According to r2SCAN, hexagonal Ba1 In2 Pt3 [P6/mmm, no. 191] has a L* of 84, a color coordinate a* of -2, a CIELAB yellow-blue coordinate b* of 14 and a CIELAB chroma C* of 14.

According to r2SCAN, tetragonal Bi2 Br1 Cl1 O2 [P4mm, no. 99] has a cell volume per atom of 21 Å³/atom.

According to r2SCAN+rVV10, a (312)-oriented surface of tetragonal Li2 S4 Si1 Sn1 [I-42m, no. 121] has an E_surf of 0.5 J/m2.

At the r2SCAN+rVV10 level, a MoO2 (100) (P42/mnm)/GeTe (111) (Fm-3m) junction shows a d_min (film–substrate) of 1.90 Å and a dipole-induced potential shift at the interface of 1.15 eV.

According to HSE06, tetragonal Fe3 Ir2 Pt1 [P4/mmm, no. 123] has a calculated energy band gap of 0.0 eV.

According to PBEsol, the (110) surface of PuRu [Pm-3m] (7.0 Å film) (remark: doubtful) has a D(E) averaged from about 0.2 eV below to about 0.2 eV above EF of 2.979 states/eV per atom, a spin polarization around the Fermi energy of 71.93 % and a largest local magnetic moment (spin contribution) of 4.860 μB.

According to r2SCAN, La3Ru2In3 [C2/m] has a shear modulus of 31.0 GPa, an E of 80.6 GPa, a Poisson ratio of 0.30, a ρ_calc of 7.74 g/cc, a bulk modulus of 66.7 GPa and a universal anisotropy index A^U of 1.1.

According to r2SCAN+rVV10, Ba3GdTiS6 [R-3c] has a convex hull distance ΔE_hull of 0.0 meV/atom, an E_coh of 5.45 eV per atom and a ρ_calc of 4.73 g/cc.

According to r2SCAN+rVV10, monoclinic C13H15CuN3O5 [Pc, no. 7] has a B/G of 2.31, a speed of sound (longitudinal) of 3.90 km s⁻¹, a shear sound velocity of 2.04 km s⁻¹, a Debye velocity of 2.29 km s⁻¹, a Debye characteristic temperature of 322 K and an amorphous limit of the lattice thermal conductivity of 1.0 W m⁻¹ K⁻¹.

At the r2SCAN level, tetragonal La1 Mg2 Ru1 Sr1 [P4/mmm, no. 123] shows a La quadrupolar coupling magnitude of 102 MHz, a highest nuclear quadrupole resonance frequency of lanthanum of 21.8 MHz, an EFG Vzz (Mg) of -3.04 ×10²¹ V/m², an asymmetry parameter of the electric field gradient at Mg of 0.22, a Mg quadrupolar coupling magnitude of 14.6 MHz and a highest nuclear quadrupole resonance frequency of magnesium of 4.35 MHz.

At the an independent-particle absorption spectrum (r2SCAN+rVV10, shifted to HSE06's gap) level, monoclinic Hg1 Mg2 Te3 [Cc, no. 9] shows a calculated absorption onset offset E_onset − Eg of 0.03 eV, a birefringence Δn at 589 nm of 0.102 and an index of refraction at 589 nm of 3.02.

At the SevenNet-l3i5 (machine-learned potential) level, Rb3CrS4 [I-43m] shows a second-order elastic constant C11 of 34.10 GPa, a second-order elastic constant C12 of 10.27 GPa and a second-order elastic constant C44 of -6.31 GPa.

At the r2SCAN+U level, magnesiochromite (MgCr2O4) shows a magnetization M of 0.0 μB/atom.

According to r2SCAN with HSE06 band edges, a Te(As) center in monoclinic As2 Hf2 Ir1 Rh1 [Pm, no. 6] (1b site (0.12, 0.5, 0.88)) has a (1+/0) CTL above the VBM of 0.56 eV and a (1+/0) CTL below the CBM of 0.00 eV.

According to r2SCAN, CaBi6O4(PO4)4 [P-1] (at 300 K) has a lattice thermal conductivity κL of an individual 100 nm crystallite along the a axis of 1.0 W m⁻¹ K⁻¹, a κL along b in a single 100 nm grain of 0.97 W m⁻¹ K⁻¹ and a c-axis κph within one 100 nm crystallite of 0.97 W m⁻¹ K⁻¹.

At the r2SCAN+rVV10 level, monoclinic C4H4O4Pb [P21/c, no. 14] shows an electron band mass of 1.50 m_0.

According to r2SCAN+U, orthorhombic Cr1 O3 Pr1 [Pnma, no. 62] has a largest sphere-integrated spin magnetic moment (4f moments omitted) of 2.38 μB, an average spin splitting within 1 eV below the valence band maximum of 0.015 eV, an avg. spin splitting (CBM to CBM + 1 eV) of 0.008 eV and an E(best non-AM order) − E(best AM order) of 7.9 meV per magnetic atom.

According to r2SCAN+rVV10, rhombohedral Pr1 Te2 Tl1 [R-3m, no. 166] has a 298 K rms displacement ⟨u_c²⟩^(1/2) of thallium atoms of 0.146 Å, a √⟨u_⊥c²⟩ of Tl at 298 K of 0.153 Å, a 298 K rms displacement ⟨u_c²⟩^(1/2) of praseodymium atoms of 0.116 Å, a √⟨u_⊥c²⟩ of Pr at 298 K of 0.094 Å, a 298 K rms displacement ⟨u_c²⟩^(1/2) of tellurium atoms of 0.108 Å and a √⟨u_⊥c²⟩ of Te at 298 K of 0.103 Å.

At the r2SCAN level, orthorhombic Bi1 Mg2 O6 P1 [Pnma, no. 62] (temp. 300 K) shows a lattice thermal conductivity (kL) of 3.8 W m⁻¹ K⁻¹, a monoisotopic lattice thermal conductivity of 3.8 W m⁻¹ K⁻¹, a lattice thermal conductivity at a grain size of 100 nm of 2.9 W m⁻¹ K⁻¹, a thermal diffusivity due to phonons of 1.6 mm²/s, a volumetric heat capacity at constant volume of 2.38 MJ/(m³ K) and a heat-capacity-weighted anharmonic linewidth (% of frequency) of 2.6.

At the HSE06 level, orthorhombic Ge1 Pd1 Si1 Ta1 [Pmn21, no. 31] shows a D(E) averaged from about 0.2 eV below to about 0.2 eV above EF of 0.384 states/eV per atom, a shear modulus (VRH average) of 46.85 GPa, a VRH-averaged elastic modulus E of 128.0 GPa, a Voigt-Reuss-Hill Poisson ratio ν_VRH of 0.366, a longitudinal wave speed cL in a polycrystal of 4.689 km s⁻¹ and a transverse elastic wave velocity in the polycrystal of 2.154 km s⁻¹.

According to r2SCAN+U, monoclinic O8 Sr2 V3 [C2/m, no. 12] has an effective density of states at the valence band edge at room temperature of 7e+20 cm⁻³, a VB1–VB2 splitting in the spin channel of the VBM of 0.01 eV and an energy separation between the spin-up and spin-down valence-band maxima of 1.61 eV.

At the GW (G₀W₀@r2SCAN) level, double perovskite LiSr2ReO6 [I4/m, no. 87] shows a Z factor at the valence band edge of 0.73 and a renormalisation factor Z at the conduction-band minimum of 0.78.

According to r2SCAN, orthorhombic Ga3 Ni5 [Pbam, no. 55] has a calculated energy band gap of 0.0 eV.

According to GW (G₀W₀@r2SCAN), hexagonal tungsten bronze-type AlF3 has a calculated smallest valence-to-conduction band separation at the same k-point of 13.64 eV, a Z factor at the valence band edge of 0.85 and a renormalisation factor Z at the conduction-band minimum of 0.91. When AlF3 (R-3c) is measured, the band gap is 11.0 eV (approximate value).

At the LDA level, a Cr(Si) center (site 2 of 3) in HP2-SiS2 (site fraction 1/12) (remark: doubtful) shows a calculated largest energy gap near the Fermi level of 0.420 eV.

According to PBEsol, BiSb [R3m] has a cell volume per atom of 32 Å³/atom.

At the r2SCAN+rVV10 level, Au (111) in contact with monoclinic tungsten trioxide-structured WO3 (−101) (remark: this method failed a lab check: a work of adhesion's change between two substrates) shows a work of separation W_sep of 0.39 J/m2, a work of adhesion (capped at twice the metal surface energy) of 0.39 J/m2 and a wetting angle θ of 133 deg.

According to r2SCAN shifted to the HSE06 gap, SrLaSi4N7 [P63mc] has a refractive index perpendicular to the c axis at 589 nm of 2.19 and a nc(589 nm) of 2.20.

According to PBEsol+DMFT at 600 K with no U on the anions, orthorhombic Ba1 F4 Fe1 [Cmc21, no. 36] (double counting: following, bands: pbesol, kelvin: 600) has a percentage of magnetic-ion-derived states at the poorer edge of the DMFT gap Eg, reported as 0 if Eg is zero or set by a wide band of 48 %.

According to r2SCAN, Ba3Pd3Sn [Cmcm] has an orbital-resolved DOS at EF for Ba 5d (eV⁻¹ per Ba atom) of 0.58, an orbital-resolved DOS at EF for Pd 4d (eV⁻¹ per Pd atom) of 0.26, an orbital-resolved DOS at EF for Sn 5s (eV⁻¹ per Sn atom) of 0.046 and an orbital-resolved DOS at EF for Sn 5p (eV⁻¹ per Sn atom) of 0.87.

At the r2SCAN level, rhombohedral C6 Fe1 Mn1 N6 Rb2 [R-3m, no. 166] shows an electron eff. mass (ab plane) of 5.2 m_0.

According to r2SCAN+rVV10, orthorhombic O5 Pb3 Te1 [Cmc21, no. 36] has an EFG Vzz (Te) of -41.2 ×10²¹ V/m² and an asymmetry parameter of the electric field gradient at Te of 0.15.